Simulation summary

When the (1 1 0) surface of CuPtCo (P4mm, no. 99) (thickness t = 5.7 Å) is calculated with r2SCAN, the work function is 5.02 eV. We ran HSE06 on a (100) film of ZrPd2Zn2 (about 11 Å thick (on the ordered crystal's own axes), with Ni for the outermost Pd) and found that its work function is 4.29 eV. When the (1 0 -1) surface of V3TiO9 (C2/c, no. 15) (top layer O, then O) is calculated with r2SCAN, the work function is 6.20 eV. When the (1 5 0) surface of FeLaSi2 (Cmcm, no. 63) (top layer Fe, then Si) is calculated with r2SCAN, the work function is 3.64 eV.